{"formula": "MnCmSe3", "sg": "Cmcm", "xc": "DFT-r2SCAN", "formation enthalpy with spin-orbit coupling [eV atom⁻¹]": -1.382, "density of states at the Fermi level with spin-orbit coupling [per eV per atom]": 0.27}
{"formula": "HfNiCuAl", "sg": "P-3m1", "xc": "DFT-r2SCAN", "electric field gradient (EFG) Vzz at hafnium nuclei [×10²¹ V/m²]": -13.7, "EFG asymmetry parameter η at the Hf site": 0.00, "modulus of the hafnium nuclear quadrupole coupling e²Qq/h [MHz]": 1119, "frequency of the uppermost Hf NQR line [MHz]": 240, "electric field gradient (EFG) Vzz at nickel nuclei [×10²¹ V/m²]": -0.30, "EFG asymmetry parameter η at the Ni site": 0.00}
{"formula": "CsKO", "sg": "R3m", "xc": "r²SCAN with spin–orbit coupling", "valence-band spin splitting [meV]": 28, "spin-splitting energy ΔE (CB) [meV]": 0.00, "linear spin-splitting coefficient of the conduction band [eV Å]": 0.15}
{"formula": "Cu2GeS3", "sg": "Imm2", "case": "dilute solid solution of phosphorus", "xc": "DFT-r2SCAN", "remark": "it replaces S", "ΔH_soln (at solute saturation) [eV]": -0.02, "misfit volume ΔV [Å³ per solute atom]": -0.9}
{"formula": "NbGe5", "sg": "P-1", "case": "no spin", "xc": "DFT-r2SCAN", "density [g cm⁻³]": 6.31, "cohesive energy (E_coh) [eV atom⁻¹]": 4.35, "total density of states (TDOS) at EF [per eV per atom]": 0.10}
{"formula": "antiperovskite Sc3InC", "sg": "Pm-3m", "case": "electrons", "xc": "r²SCAN with spin–orbit coupling", "remark": "The undoped crystal's own electrons and holes change the coefficient by 10 μV/K or more up to 10²⁰ per cm³ at 300 K, up to 10²⁰ at 600 K and up to 10²¹ at 900 K, and the second set's often at heavier doping and lower temperature too. Those values hang on the overlap, and on giving electrons and holes the same relaxation time. r2SCAN can close a real gap. HSE06 gives these bands no gap", "thermoelectric power (TEP) at 600 K with doping of 1e+18 per cubic centimetre [μV K⁻¹]": -25, "thermoelectric power (TEP) at 600 K with doping of 1e+19 per cubic centimetre [μV K⁻¹]": -28, "thermoelectric power (TEP) at 600 K with doping of 1e+20 per cubic centimetre [μV K⁻¹]": -47, "thermoelectric power (TEP) at 600 K with doping of 1e+21 per cubic centimetre [μV K⁻¹]": -75}
{"formula": "Hf2MnRh", "sg": "P4/mmm", "xc": "DFT-PBEsol", "density of states N(E) averaged over approximately EF ± 0.2 eV [states/eV per atom]": 0.278, "isotropic shear modulus μ (Hill approximation) [GPa]": 80.39, "VRH-averaged elastic modulus E [GPa]": 211.8, "second-order elastic constant C11 [GPa]": 337.2, "second-order elastic constant C12 [GPa]": 115.0, "second-order elastic constant C13 [GPa]": 124.8}
{"formula": "LaFeGeN", "sg": "P4/nmm", "xc": "DFT-r2SCAN", "La 5d contribution to N(EF) in states per eV per La atom": 0.25, "La 4f contribution to N(EF) in states per eV per La atom": 0.049, "Fe 3d contribution to N(EF) in states per eV per Fe atom": 0.63, "Ge 4s contribution to N(EF) in states per eV per Ge atom": 0.019, "Ge 4p contribution to N(EF) in states per eV per Ge atom": 0.23, "N 2p contribution to N(EF) in states per eV per N atom": 0.062}
{"formula": "AgRuO3", "sg": "Pmmm", "xc": "DFT-r2SCAN", "ε″ (interband, 3 eV)": 3.8, "ε″ (interband, 5 eV)": 4.1}
{"formula": "RbVO2(IO3)2", "sg": "P-1", "case": "at 300 K", "xc": "DFT-r2SCAN", "grain-interior phonon thermal conductivity parallel to a at 100 nm grain size [W/(m K)]": 1.1, "b-axis κph within one 100 nm crystallite [W/(m K)]": 0.84, "lattice contribution to the thermal conductivity along c within one grain of size 100 nm [W/(m K)]": 0.48}
{"formula": "Y3ScO6", "sg": "R-3", "case": "XPS O 1s signal, reference: IrO2, in space group 136", "xc": "DFT-r2SCAN", "EB referred to the valence-band maximum (VBM) [eV]": 527.42, "BE shift [eV]": -2.58, "ΔBE (initial-state contribution) [eV]": -4.26, "screening correction to the initial-state core-level shift [eV]": 1.68}
{"formula": "Mo3W3Pt2", "sg": "R32", "xc": "EAM (force field)", "remark": "without LO-TO splitting", "ω_max(Γ) [cm⁻¹]": 320}
{"formula": "AgMnO4", "sg": "P21/c", "case": "hole carriers", "xc": "HSE06 with spin–orbit coupling", "thermoelectric power (TEP) at 900 K with doping of 1e+18 per cubic centimetre [μV K⁻¹]": 736, "thermoelectric power (TEP) at 900 K with doping of 1e+19 per cubic centimetre [μV K⁻¹]": 558, "thermoelectric power (TEP) at 900 K with doping of 1e+20 per cubic centimetre [μV K⁻¹]": 361, "thermoelectric power (TEP) at 900 K with doping of 1e+21 per cubic centimetre [μV K⁻¹]": 167}
{"formula": "Sn3Se", "sg": "Pmm2", "xc": "rMS-RPBEl", "density of states N(E) averaged over approximately EF ± 0.4 eV [states/eV per atom]": 0.441}
{"formula": "MnCl4", "sg": "P2/c", "xc": "r²SCAN+U+rVV10", "electric field gradient (EFG) Vzz at manganese nuclei [×10²¹ V/m²]": 1.93, "EFG asymmetry parameter η at the Mn site": 0.30, "modulus of the manganese nuclear quadrupole coupling e²Qq/h [MHz]": 15.4, "frequency of the uppermost Mn NQR line [MHz]": 4.54}
{"formula": "Mg3Ni4Ga", "sg": "I4/mmm", "xc": "DFT-r2SCAN", "density [g cm⁻³]": 5.96}